monoclinic HfO₂, C–W defect pair (C_O–W_Hf) | HSE06 (remark: the host may rearrange around C_O–W_Hf(+7); C_O–W_Hf(+7) may not be converged; C_O–W_Hf can rearrange into a lower defect) | total magnetic moment in charge state +7 1 Bohr magnetons